DFT results

Mg₂HgTe₃ (Cc, No. 9), missing Mg atom (V_Mg), 4a site at (0.0, 0.25, 0.5) by r2SCAN+rVV10 with HSE06 band edges (remark: further charges may be stable) => charge-state transition level (-1/-2) referenced to the VBM 0.93 eV, charge-state transition level (-1/-2) under the CBM 1.15 eV
VTa₂W₃ (P4/mmm, No. 123) by DFT (r2SCAN) => bulk resistivity at room temperature 9 micro-ohm cm
Ba₃CoSn₂O₉ (P3̄m1, No. 164) by hybrid DFT (HSE06) => maximum absolute local magnetic moment on Co (atomic-sphere integration) 3.33 μB, maximum absolute local magnetic moment on O (atomic-sphere integration) 0.21 μB
MgHgTe2 (Pmn21) by r2SCAN+rVV10 shifted to the HSE06 gap => theoretical E_onset − E_g 0.11 eV, E_onset (direct absorption, α = 10/μm) 2.14 eV, optical absorption coefficient for vertical transitions at a wavelength of 589 nm 8.4 per μm, ideal solar cell efficiency for a 0.5 μm thick absorber with direct absorption only 29.9 %
PdPt₇Bi₂Sb₂ (I4/mmm, No. 139) by DFT (r2SCAN) => DOS at the Fermi level (SOC included) 0.57 per eV per atom
ordered Ga₀.₅Al₀.₅P (P4̄m2, No. 115), under biaxial strain of -1.6% in the (110) plane by DFT (PBEsol) (remark: without LO-TO splitting) => highest-frequency Γ mode without LO–TO splitting 457 cm-1
Ba₆AuP₂N (P2₁/c, No. 14) by r2SCAN+rVV10 => occupation n_5p per Ba atom 6.0, mean energy of the filled barium 5p states measured from the Fermi level -14.18 eV, occupation n_5d per Au atom 9.8, mean energy of the filled gold 5d states measured from the Fermi level -4.87 eV, occupation n_3p per P atom 4.8, mean energy of the filled phosphorus 3p states measured from the Fermi level -2.05 eV
RbKCl2F2 (Cmcm) by hybrid DFT (HSE06) (remark: doubtful: it includes the strain energy of another functional's geometry) => energy of mixing ΔE_mix (reference states: RbClF and KClF, both in space group I4/mmm) 4.894 meV atom⁻¹
1T-TiS2 (P-3m1), interstitial H by hybrid DFT (HSE06) => charge-state transition level (+1/0) referenced to the VBM 0.62 eV, charge-state transition level (+1/0) under the CBM 0.00 eV
Pd₂AuSb (Fm3̄m, No. 225) by DFT (r2SCAN) (remark: metallic, and in good metals electrons carry most of the heat) => B/G 7.15, compressional wave velocity 3.69 km/s, shear-wave speed c_s 1.27 km/s, mean sound speed 1.44 km/s, T_Debye 166 K, minimum lattice contribution to the thermal conductivity 0.52 W/(m·K)
HfTiRuPtSb2 (Cc), +2.4% uniaxial strain along [010], other dimensions held by r2SCAN+rVV10 => strain energy E_s 8.655 meV atom⁻¹, uniaxial stress (+ tensile, − compressive) 5.658 GPa
Na₄Ca₄Mn₈Sn₃Sb₅ (P4mm, No. 99) by DFT (r2SCAN) => V/N 25 A^3/atom
paraelectric SbSI (Pnma), holes by r2SCAN with spin–orbit coupling => peak thermoelectric power factor per relaxation time at 300 K 16 ×10¹⁰ W/(m K² s), peak thermoelectric power factor per relaxation time at 600 K 34 ×10¹⁰ W/(m K² s), peak thermoelectric power factor per relaxation time at 900 K 47 ×10¹⁰ W/(m K² s)
Sr6TaS8 (Fm-3m) by LAK (remark: doubtful: it includes the strain energy of another functional's geometry) => formation energy -2.2 eV per atom
Y₂ScN₃ (P3̄m1, No. 164) by r2SCAN with spin–orbit coupling (remark: The undoped crystal's own electrons and holes change the coefficient by 10 μV/K or more up to 10¹⁹ per cm³ at 600 K and up to 10¹⁹ at 900 K, and the second set's often at heavier doping and lower temperature too. Those values, of which some even have their sign reversed, hang on the gap, and on giving electrons and holes the same relaxation time. r2SCAN usually makes a gap too narrow. HSE06 gives these bands a gap of 0.98 eV) => intrinsic σ/τ at 300 K 0.00040 ×10¹⁸ per Ω m s, intrinsic σ/τ at 600 K 0.10 ×10¹⁸ per Ω m s, intrinsic σ/τ at 900 K 0.84 ×10¹⁸ per Ω m s
ScRhIn₂ (I4/mmm, No. 139) by DFT (r2SCAN) => perceptual lightness L* 83, color coordinate a* 2, b* coordinate in CIELAB colour space 4, chroma C* 5